crystal; space group; case; measured; functional; mean linear thermal expansion coefficient at 300 K [10⁻⁶/K]; mean Grüneisen parameter at 300 K; heat capacity at constant pressure at 300 K [J/(mol K)]; entropy at 298.15 K [J/(mol K)]
Rh; Fm-3m; at 15 GPa; Rh (Fm-3m) at ambient pressure: linear thermal expansion coefficient = 8.3 10⁻⁶/K (mean coefficient), Grüneisen parameter = 2.23, heat capacity = 25 J/(mol K) (at STP), standard entropy = 7.542 cal/(mol K) (298.15 K); PET-OMAD-S (machine-learned potential); 5.744; 2.229; 23.29; 27.33
B2 MoW; Pm-3m; -; -; PET-OMAD-S (machine-learned potential); 5.401; 1.800; 47.30; 62.48